We ran r2SCAN+rVV10 on Br5HNp (space group C2/c) and found that its in-plane effective mass of holes is 2.1 m₀, its m*_DOS,h is 2.7 m₀, its effective DOS N_v (T = 300 K) is 1.1e+20 cm⁻³, its splitting between the top valence band and the next same-spin band is 0.08 eV and its energy separation between the spin-up and spin-down valence-band maxima is 0.62 eV.
When I4NaU (space group C2/m) is calculated with r2SCAN+rVV10, the in-plane effective mass of holes is 4.6 m₀, the m*_DOS,h is 7.6 m₀, the effective DOS N_v (T = 300 K) is 5.2e+20 cm⁻³, the splitting between the top valence band and the next same-spin band is 0.00 eV and the energy separation between the spin-up and spin-down valence-band maxima is 1.94 eV.
When C16H14CuO6 (space group P21/c) is calculated with r2SCAN+rVV10, the in-plane effective mass of holes is 10 m₀, the m*_DOS,h is 6.0 m₀, the effective DOS N_v (T = 300 K) is 3.7e+20 cm⁻³, the splitting between the top valence band and the next same-spin band is 0.00 eV and the energy separation between the spin-up and spin-down valence-band maxima is 0.32 eV.
We ran r2SCAN+rVV10 on Br6GdIr (space group C2) and found that its in-plane effective mass of holes is 3.1 m₀, its m*_DOS,h is 3.4 m₀, its effective DOS N_v (T = 300 K) is 1.5e+20 cm⁻³, its splitting between the top valence band and the next same-spin band is 0.19 eV and its energy separation between the spin-up and spin-down valence-band maxima is 0.03 eV.